Simulation summary

formula & symmetry & functional & result \\
\hline
TiF & R$\bar{3}$m, #166 & HSE06+D3(BJ) & conventional cell volume (hexagonal axes, Z = 6) 149.5 Å³ \\
Na$_{3}$AuSe$_{2}$ & R$\bar{3}$c, #167 & MS-B86bl & conventional cell volume (hexagonal axes) 981.7 Å³; number of formula units Z 6 \\
Ti6InSi & P-6m2 & DFT-PBEsol & conventional cell volume (Z = 1) 130.1 Å³ \\
Mg9ZnGa2 & P4/mmm & DFT-r2SCAN & conventional cell volume 239.3 Å³; number of atoms in the cell 12; volume per atom 19.94 Å³ \\
Cr$_{3}$Se$_{4}$ & C2/m, #12 & PET-OMat-S (machine-learned potential) & conventional cell volume (14 atoms) 280.9 Å³ \\
HfVSi$_{4}$ & Amm2, #38 & MACE-MPA-0 (machine-learned potential) & conventional cell volume 175.3 Å³; number of atoms in the cell 12 \\
BaAgCoF$_{6}$ & P1, #1 & r2SCAN+U & conventional cell volume 123.8 Å³; number of formula units Z 1 \\
Mo$_{6}$Co$_{7}$ μ phase & - & r2SCAN+rVV10 & conventional cell volume (hexagonal axes, 39 atoms) 496.2 Å³; volume per atom 12.72 Å³ \\
NaLi$_{3}$Zr$_{2}$N$_{4}$ & P$\bar{3}$m1, #164 & DFT-r2SCAN & conventional cell volume 227.0 Å³; number of formula units Z 2; volume per atom 11.35 Å³ \\
La$_{3}$TiBi$_{5}$ & P6$_{3}$/mcm, #193 & DFT-r2SCAN & conventional cell volume 541.4 Å³; number of atoms in the cell 18 \\
Ca$_{4}$Al$_{6}$CrO$_{16}$ & I$\bar{4}$, #82 & DFT-r2SCAN & conventional cell volume (54 atoms) 799.7 Å³ \\
Cd$_{2}$Hg$_{2}$SeS$_{2}$Te & Pm, #6 & DFT-PBEsol & conventional cell volume 224.3 Å³; number of formula units Z 1 \\
Pd5SnAs2 & Immm & DFT-PBEsol & conventional cell volume 265.2 Å³; number of formula units Z 2 \\
LaCdPb & P6$_{3}$mc, #186 & AM05 & conventional cell volume (Z = 2) 169.4 Å³ \\
Na$_{5}$AuO$_{2}$Se & P4/mmm, #123 & DFT-r2SCAN & conventional cell volume (Z = 1) 179.3 Å³ \\
fcc Ti & - & DFT-PBE & conventional cell volume (4 atoms) 69.18 Å³ \\
delafossite CuAlO$_{2}$ & R$\bar{3}$m, #166 & DFT-PBEsol & conventional cell volume (hexagonal axes) 119.1 Å³; number of atoms in the cell 12; volume per atom 9.926 Å³ \\
CaH(BH$_{4}$) & C2/m, #12 & DFT-PBEsol & conventional cell volume (28 atoms) 233.8 Å³ \\
RbLiI$_{2}$O$_{6}$ & Pm, #6 & HSE12s & conventional cell volume 200.5 Å³; number of formula units Z 1; volume per atom 20.05 Å³ \\
CuMnO$_{2}$ & C2/m, #12 & PBEsol, at 300 K with vibrations, on the crystal relaxed again in that & conventional cell volume 90.08 Å³; number of formula units Z 2 \\
KZnTiSe3 & P2_1/m, no. 11 & r2SCAN+rVV10 & conventional cell volume 294.2 Å³; number of formula units Z 2; volume per atom 24.52 Å³ \\
LiBC & R3m & vdW-DF3-opt2 & conventional cell volume (hexagonal axes) 71.37 Å³; number of formula units Z 3 \\
Cu$_{2}$CdSnSe$_{3}$S & Cm, #8 & r2SCAN+rVV10 & conventional cell volume 373.1 Å³; number of atoms in the cell 16 \\
YPaC$_{3}$ & P4/nmm, #129 & DFT-r2SCAN & conventional cell volume 152.2 Å³; number of atoms in the cell 10 \\